Simulation summary

W2SeS3 in P-6m2; r2SCAN+rVV10; energy above the hull (EAH) 10 meV per atom; cohesive energy 5.62 eV atom⁻¹; ρ 8.03 g cm⁻³; formation energy with SOC -0.807 eV atom⁻¹
GaSiS3 in P-31m; r2SCAN+rVV10; energy above the hull (EAH) 107 meV per atom; cohesive energy 4.07 eV atom⁻¹; ρ 3.23 g cm⁻³
C14H10ClN3Pt in C2/c; r2SCAN+rVV10; energy above the hull (EAH) 236 meV per atom; cohesive energy 5.29 eV atom⁻¹; ρ 2.48 g cm⁻³; formation energy with SOC -0.010 eV atom⁻¹
Tl2NiPt3Se6 in P-3m1; DFT-r2SCAN; energy above the hull (EAH) 8 meV per atom; cohesive energy 3.91 eV atom⁻¹; ρ 9.24 g cm⁻³; formation energy with SOC -0.456 eV atom⁻¹
C18H24N2O4 in P-1; r2SCAN+rVV10; energy above the hull (EAH) 131 meV per atom; cohesive energy 4.76 eV atom⁻¹; ρ 1.35 g cm⁻³
Na2TlNpCl6 in R3; r2SCAN+rVV10; energy above the hull (EAH) 55 meV per atom; cohesive energy 3.80 eV atom⁻¹; ρ 4.10 g cm⁻³; formation energy with SOC -2.017 eV atom⁻¹
Cs2TiGe3O9 in P63/m; DFT-r2SCAN; energy above the hull (EAH) 0.0 meV per atom; cohesive energy 5.11 eV atom⁻¹; ρ 4.77 g cm⁻³
Tl3CrS3 in P21/m; r2SCAN+rVV10; energy above the hull (EAH) 10 meV per atom; cohesive energy 3.52 eV atom⁻¹; ρ 7.55 g cm⁻³; formation energy with SOC -0.609 eV atom⁻¹
Pt3P2S8 in P-3m1; r2SCAN+rVV10; energy above the hull (EAH) 53 meV per atom; cohesive energy 4.21 eV atom⁻¹; ρ 4.88 g cm⁻³; formation energy with SOC -0.337 eV atom⁻¹
NaCaNpCl6 in P-31c; r2SCAN+U; energy above the hull (EAH) 48 meV per atom; ρ 3.25 g cm⁻³
Sr4SBr6 in P42/nmc; r2SCAN+rVV10; energy above the hull (EAH) 45 meV per atom; cohesive energy 4.19 eV atom⁻¹; ρ 3.86 g cm⁻³
K2UTeO7 in P21/c; DFT-r2SCAN; energy above the hull (EAH) 0.0 meV per atom; cohesive energy 4.94 eV atom⁻¹; ρ 5.33 g cm⁻³; formation energy with SOC -2.284 eV atom⁻¹
Na4Y3BiO8 in R-3m; DFT-r2SCAN; energy above the hull (EAH) 29 meV per atom; cohesive energy 5.24 eV atom⁻¹; ρ 5.13 g cm⁻³; formation energy with SOC -2.601 eV atom⁻¹
C14H12CdN6O6 in P21/c; r2SCAN+rVV10; energy above the hull (EAH) 206 meV per atom; cohesive energy 5.04 eV atom⁻¹; ρ 2.16 g cm⁻³
Na3U2PuN6 in C2/m; DFT-r2SCAN; energy above the hull (EAH) 0.0 meV per atom; cohesive energy 5.04 eV atom⁻¹; ρ 8.07 g cm⁻³; formation energy with SOC -1.244 eV atom⁻¹
Al2S3 in Cmc21; r2SCAN+rVV10; energy above the hull (EAH) 15 meV per atom; cohesive energy 4.59 eV atom⁻¹; ρ 2.55 g cm⁻³; vs expt.: Al2S3 (P61): cohesive energy = 4.59 eV per atom (heats of formation); Al2S3 (wurtzite): density = 2550 kg/m³